At the DFT (r2SCAN) level, BaGaN in Cmcm shows a unit-cell volume (Z = 4) of 272.4 Å³ and a volume per atom of 22.70 Å³.
According to DFT (r2SCAN), AgScO2 in C2/m has a unit-cell volume (Z = 2) of 110.9 Å³.
At the DFT (r2SCAN) level, PrSF in P4/nmm shows a unit-cell volume of 110.8 Å³ and a number of atoms in the cell of 6.
According to hybrid DFT (HSE06), MgGeSbAs in I212121 has a unit-cell volume of 444.3 Å³ and a number of formula units Z of 4.
At the hybrid DFT (HSE06) level, TlIn(BO3)2 in R32 shows a unit-cell volume (hexagonal axes) of 657.0 Å³ and a number of formula units Z of 6.
According to r2SCAN+D3(BJ), Ta2CuAgAl2 in C2/m has a unit-cell volume (12 atoms) of 180.5 Å³ and a volume per atom of 15.04 Å³.
At the PET-MAD-S 1.6 (machine-learned potential) level, Ta5Se4 in I4/m shows a unit-cell volume (18 atoms) of 331.1 Å³.
According to DFT (r2SCAN), Zr5BeSn3 in P63/mcm has a unit-cell volume (Z = 2) of 374.6 Å³ and a volume per atom of 20.81 Å³.
At the DFT (r2SCAN) level, ThP2S6 in P42/m shows a unit-cell volume of 489.2 Å³, a number of atoms in the cell of 18 and a volume per atom of 27.18 Å³.
According to DFT (r2SCAN), Ba2NiWO6 in Fm-3m has a unit-cell volume (Z = 4) of 527.0 Å³.
According to HSE06+D3, B5AsP4 in R3m has a unit-cell volume (hexagonal axes, Z = 3) of 349.2 Å³.
At the DFT (r2SCAN) level, MnNiAs in P63mc shows a unit-cell volume of 173.2 Å³ and a number of atoms in the cell of 12.
According to DFT (r2SCAN), BeH(BH4) in C2221 has a unit-cell volume (28 atoms) of 284.8 Å³ and a volume per atom of 10.17 Å³.
According to DFT (PBEsol), AuInSTe in I212121 has a unit-cell volume (16 atoms) of 444.3 Å³.
At the HSE06+D3 level, LiMg2Cd2AlTe6 in C222 shows a unit-cell volume (Z = 2) of 745.4 Å³ and a volume per atom of 31.06 Å³.
According to revTPSS, AuCu3-type YbIn3 has a unit-cell volume of 93.24 Å³, a number of formula units Z of 1 and a volume per atom of 23.31 Å³.
At the DFT (r2SCAN) level, Zr5Ir3B in P63/mcm shows a unit-cell volume of 318.8 Å³, a number of formula units Z of 2 and a volume per atom of 17.71 Å³.
According to TM, Mo3Ru3AgAl in Pmm2 has a unit-cell volume of 118.6 Å³ and a number of formula units Z of 1.
According to r2SCAN-L, lutetium dodecaboride in Fm-3m has a unit-cell volume of 412.5 Å³ and a number of formula units Z of 4.
At the DFT (r2SCAN) level, MgZr2N in C2/m shows a unit-cell volume of 143.9 Å³, a number of atoms in the cell of 8 and a volume per atom of 17.98 Å³.
At the DFT (r2SCAN) level, ZrTi2Ru3 in P4/mmm shows a unit-cell volume of 92.29 Å³ and a number of atoms in the cell of 6.
According to DFT (r2SCAN), Ba6Sr2Pt3P3 in R3 has a unit-cell volume (hexagonal axes, Z = 3) of 1328 Å³ and a volume per atom of 31.62 Å³.
According to PBEsol+D3(BJ), gold(I) iodide in Cmcm (remark: doubtful: it relaxed to a cell whose proportions differ from the given one's by over 8%) has a unit-cell volume of 231.6 Å³, a number of atoms in the cell of 8 and a volume per atom of 28.95 Å³.
According to DFT (r2SCAN), ScTiGe in P4/nmm has a unit-cell volume of 111.4 Å³ and a number of formula units Z of 2.
According to MACE-MPA-0+D3(BJ) (machine-learned potential), cotunnite-type barium hydride has a unit-cell volume (Z = 4) of 211.3 Å³ and a volume per atom of 17.61 Å³.
According to DFT (PBEsol), KInSe2 in I-42d has a unit-cell volume (16 atoms) of 507.9 Å³.
At the r2SCAN+D3(BJ) level, InAl3Ga2N6 in Cm shows a unit-cell volume of 272.6 Å³ and a number of formula units Z of 2.
At the PET-MAD-S 1.6 (machine-learned potential) level, scheelite-type barium molybdate in I41/a shows a unit-cell volume (Z = 4) of 402.2 Å³ and a volume per atom of 16.76 Å³.
According to PBE+D3(BJ), NbSnTe4 in P-3m1 has a unit-cell volume of 330.6 Å³ and a number of formula units Z of 2.
At the DFT (r2SCAN) level, Fe2CoSi in P4mm shows a unit-cell volume of 43.80 Å³ and a number of formula units Z of 1.
At the DFT (PBEsol) level, Cd3ZnSe4 in P-43m shows a unit-cell volume of 213.3 Å³ and a number of formula units Z of 1.
According to PET-OMAD-S (machine-learned potential), ordered Hf0.25Zr0.75O2 in Immm has a unit-cell volume (24 atoms) of 302.8 Å³.